First-principles data

Within BEEF-vdW against the same mixture, NTiZr [No. 65] (compare: mixture) is found to have an energy in BEEF-vdW above the mixture of its competing phases of 27 meV per atom.

Zn2TcO4 [Imm2] (compare: mixture) was studied in BEEF-vdW against the same mixture, where its energy in BEEF-vdW above the mixture of its competing phases equals 42 meV per atom.